formula  symmetry  theory  result
Ti6CoPd5  C2/m  r2SCAN meta-GGA  largest spin magnetic moment in an atom-centered sphere 1.49 Bohr magnetons
Fr2Mn3S4  Ibam  r²SCAN+rVV10  largest spin magnetic moment in an atom-centered sphere 4.12 Bohr magnetons
CaMnSnO4  Imma  r²SCAN+U  largest spin magnetic moment in an atom-centered sphere 4.26 Bohr magnetons; min E(other magnetic orders) − min E(altermagnetic orders) -2.3 meV per magnetic atom
Ni5Sb  Cmme  r2SCAN meta-GGA  largest spin magnetic moment in an atom-centered sphere 0.57 Bohr magnetons
RbNpIrO6  Imma  r2SCAN meta-GGA  largest spin magnetic moment in an atom-centered sphere 1.02 Bohr magnetons; average spin splitting in the highest 1 eV of occupied states 0.033 eV; average spin splitting in the lowest 1 eV of unoccupied states 0.026 eV
Na3Ba2USe6  C2/m  r²SCAN+rVV10  largest spin magnetic moment in an atom-centered sphere 1.35 Bohr magnetons
Ti3Zn2Ga2  Cmmm  r2SCAN meta-GGA  largest spin magnetic moment in an atom-centered sphere 0.75 Bohr magnetons
Y3CoZn  P-1  r2SCAN meta-GGA  largest spin magnetic moment in an atom-centered sphere 1.31 Bohr magnetons
VRhSi  Pnma  r2SCAN meta-GGA  largest spin magnetic moment in an atom-centered sphere 1.74 Bohr magnetons; min E(other magnetic orders) − min E(altermagnetic orders) -9.7 meV per magnetic atom
Mg8V5O16  P1  r²SCAN+U  largest spin magnetic moment in an atom-centered sphere 1.50 Bohr magnetons
Rb2Cu2MnCl6  C2/m  r²SCAN+U+rVV10  largest spin magnetic moment in an atom-centered sphere 4.46 Bohr magnetons
Y2MnC4  P-1  r2SCAN meta-GGA  largest spin magnetic moment in an atom-centered sphere 2.20 Bohr magnetons